First-principles data

RhSn2, slab model of the (101) surface, ~11 Å thick by HSEsol → computed band gap 0.00 eV